Computed values

1. CsLiSnCl6 (P312): r2SCAN r2SCAN gap without the coupling 3.62 eV